Computed values

We ran r2SCAN meta-GGA on Sr6Mn2Fe2O13 (space group Cmmm) and found that its volume of the unit cell (46 atoms) is 596.6 Å³. When Lu4C2SSe (space group P-6m2) is calculated with DFT (PBEsol), the volume of the conventional unit cell is 139.7 Å³ and the number of formula units Z is 1.